When Cu2Ga2Te3S (space group C2, no. 5) is calculated with AMSET without the carriers' screening of phonons (r2SCAN's bands fitted to HSE06's, with spin-orbit coupling), the mobility of holes at 600 K by AMSET is 57 cm²/(V s), the peak power factor with holes at 600 K by AMSET is 24.6 μW/(cm K²), the Seebeck coefficient with 10¹⁹ holes per cm³ at 600 K by AMSET is 378 μV/K, the peak figure of merit with holes at 600 K for an assumed lattice is 0.81, the mobility of holes at 600 K by AMSET along the second-best axis is 53 cm²/(V s) and the rate at which polar phonons scatter holes in the pure crystal at 600 K is 46.7 per ps.
When K2ZnSe2 (space group Ibam, no. 72) is calculated with AMSET without the carriers' screening of phonons (r2SCAN's bands fitted to HSE06's, with spin-orbit coupling), the mobility of holes at 600 K by AMSET is 1 cm²/(V s), the peak power factor with holes at 600 K by AMSET is 1.8 μW/(cm K²), the Seebeck coefficient with 10¹⁹ holes per cm³ at 600 K by AMSET is 527 μV/K, the peak figure of merit with holes at 600 K for an assumed lattice is 0.10, the mobility of holes at 600 K by AMSET along the second-best axis is 1 cm²/(V s) and the rate at which polar phonons scatter holes in the pure crystal at 600 K is 755.3 per ps.